First-principles data

Crystal & Symmetry & Functional & Total (electronic + ionic) dielectric constant \\
\hline
ordered Cd$_{0.5}$Zn$_{0.5}$O & Cmc2$_1$ & DFT (r2SCAN) & 12.7 \\